[r²SCAN] Sn₄PdNi in #123 (remark: metallic, and in good metals electrons carry most of the heat): electron thermal conductivity k_e at 300 K (WF law) = 64 W m-1 K-1, bulk modulus divided by modulus of rigidity = 3.08, longitudinal elastic wave velocity (v_l) = 3.99 km s⁻¹, speed of sound (transverse waves) = 1.90 km s⁻¹, Debye-averaged speed of sound = 2.13 km s⁻¹, Debye temperature θ_D = 229 K, minimal lattice thermal conductivity (k_min) = 0.56 W m-1 K-1
[r²SCAN] Rh₃Ti₅ in #123 (remark: metallic, and in good metals electrons carry most of the heat): electronic thermal conductivity at 300 K from the Wiedemann–Franz law (PBEsol) = 15 W m-1 K-1, bulk modulus divided by modulus of rigidity = 2.66, longitudinal elastic wave velocity (v_l) = 5.96 km s⁻¹, speed of sound (transverse waves) = 2.98 km s⁻¹, Debye-averaged speed of sound = 3.35 km s⁻¹, Debye temperature θ_D = 403 K, minimal lattice thermal conductivity (k_min) = 1.1 W m-1 K-1
[r²SCAN] WMo in Cmmm (remark: metallic, and in good metals electrons carry most of the heat): electron thermal conductivity k_e at 300 K (WF law) = 140 W m-1 K-1, bulk modulus divided by modulus of rigidity = 2.06, longitudinal elastic wave velocity (v_l) = 5.77 km s⁻¹, speed of sound (transverse waves) = 3.13 km s⁻¹, Debye-averaged speed of sound = 3.49 km s⁻¹, Debye temperature θ_D = 415 K, minimal lattice thermal conductivity (k_min) = 1.1 W m-1 K-1
[r²SCAN] Ni₂Sc in #227 (remark: metallic, and in good metals electrons carry most of the heat): electron thermal conductivity k_e at 300 K (WF law) = 27 W m-1 K-1, bulk modulus divided by modulus of rigidity = 2.32, longitudinal elastic wave velocity (v_l) = 6.05 km s⁻¹, speed of sound (transverse waves) = 3.17 km s⁻¹, Debye-averaged speed of sound = 3.54 km s⁻¹, Debye temperature θ_D = 444 K, minimal lattice thermal conductivity (k_min) = 1.2 W m-1 K-1